Computed values

[HSEsol] Mn2AlGe [I4mm], -1% uniaxial strain along [110]: average electron speed at the Fermi level = 3.609 10⁵ m/s, total energy per atom referenced to zero strain = 1.274 meV per atom, σ (uniaxial, tension positive) = -3.132 GPa
[r2SCAN+rVV10] B2 barium selenide, (211)-oriented surface, BaSe termination above BaSe: calculated surface band gap = 1.60 eV
[r²SCAN] Al [Fm-3m]: vibrational free energy F_vib at T = 50 K = 43 meV per atom, vibrational free energy F_vib at T = 100 K = 41 meV per atom, vibrational free energy F_vib at T = 200 K = 30 meV per atom, vibrational free energy F_vib at T = 298 K = 9 meV per atom, vibrational free energy F_vib at T = 600 K = -97 meV per atom, vibrational free energy F_vib at T = 1000 K = -296 meV per atom
[r²SCAN] MgPb4S5 [C2/m], Sb substituting for Pb (site 1 of 2), 1 in 12: a-axis lattice constant = 7.071 Å, unit cell dimension b = 4.017 Å, c lattice constant = 17.56 Å, ⟨d_NN⟩ (dopant site, 6-fold coordination) = 2.866 Å, volume change per atom = -0.306 %